DFT results

Y₄Ni₂SnGe₄ [C2/m] by r²SCAN → energy above hull 0.0 meV/atom, cohesive energy 4.89 eV/atom, states at Fermi level 0.41 per eV per atom, unenhanced Sommerfeld coefficient 10.8 mJ/(mol K²), density 6.68 g/cm³, formation energy with spin-orbit coupling -0.841 eV/atom
MoZn3 [Cmmm] by r²SCAN → energy above hull 110 meV/atom, cohesive energy 2.48 eV/atom, states at Fermi level 0.16 per eV per atom, unenhanced Sommerfeld coefficient 1.56 mJ/(mol K²), density 8.41 g/cm³
V₂NiCu [P4/mmm] by r²SCAN → energy above hull 95 meV/atom, cohesive energy 4.51 eV/atom, states at Fermi level 0.83 per eV per atom, unenhanced Sommerfeld coefficient 7.84 mJ/(mol K²), density 7.69 g/cm³
V₃Mo₃Ge₂ [R32] by r²SCAN → energy above hull 0.0 meV/atom, cohesive energy 5.19 eV/atom, states at Fermi level 0.39 per eV per atom, unenhanced Sommerfeld coefficient 7.44 mJ/(mol K²), density 8.64 g/cm³
BaSn₅Te₇ [Cmcm] by r²SCAN+rVV10 → energy above hull 26 meV/atom, cohesive energy 3.38 eV/atom, states at Fermi level 0.47 per eV per atom, unenhanced Sommerfeld coefficient 14.4 mJ/(mol K²), density 6.24 g/cm³, formation energy with spin-orbit coupling -0.524 eV/atom
Hf₂AgZn₁₆ [R3m] by r²SCAN → energy above hull 20 meV/atom, cohesive energy 2.19 eV/atom, states at Fermi level 0.21 per eV per atom, unenhanced Sommerfeld coefficient 9.3 mJ/(mol K²), density 8.97 g/cm³, formation energy with spin-orbit coupling -0.125 eV/atom
La₄Ag₃O₄S₄ [I-42m] by r²SCAN → energy above hull 51 meV/atom, cohesive energy 5.48 eV/atom, states at Fermi level 0.38 per eV per atom, unenhanced Sommerfeld coefficient 13.5 mJ/(mol K²), density 6.08 g/cm³
Ba₅In₂Sn₅ [C2/m] by r²SCAN → energy above hull 114 meV/atom, cohesive energy 3.27 eV/atom, states at Fermi level 0.19 per eV per atom, unenhanced Sommerfeld coefficient 5.3 mJ/(mol K²), density 5.71 g/cm³, formation energy with spin-orbit coupling -0.664 eV/atom